Computed values

Formula  Space group  Theory  Remark  Result
RaCa$_{2}$Bi$_{2}$  No. 36  r2SCAN+rVV10  -  total magnetic moment per formula unit 0.00 Bohr magnetons
ScLaBiRuO$_{6}$  No. 146  BLYP  another spin order may be lower  net magnetic moment 0.95 μB/formula unit
AlB2-type CaGa$_{2}$  -  r²SCAN  -  total magnetic moment 0.00 μB/formula unit
HfNb$_{4}$SnC$_{4}$  No. 166  r²SCAN  -  net moment 0.00 μB/formula unit
VAg$_{3}$Au$_{12}$  No. 123  r²SCAN  -  magnetic moment 0.00 μB/formula unit
Li$_{2}$CuTaSe$_{4}$  No. 111  HSE06  -  total spin moment per formula unit 0.00 μB
Ba6Mg2CrTaMo2O18  Immm  r2SCAN+U  -  net moment per formula unit 0.00 μB
Mn4SiGe3  R3  r²SCAN  -  magnetic moment 9.06 μB per formula unit
Mn$_{14}$FeCo  No. 123  vdW-DF2  -  magnetic moment per formula unit 0.52 μB
iron(III) tantalate  No. 22  vdW-DF-cx  -  net moment per formula unit 0.00 μB
Fe$_{7}$Si$_{2}$O$_{12}$  No. 15  vdW-DF-cx  -  magnetic moment 24.95 μB/formula unit
Mn4Co3Pt  P4/mmm  GGA-PBEsol  another spin order may be lower  magnetic moment 16.90 μB/formula unit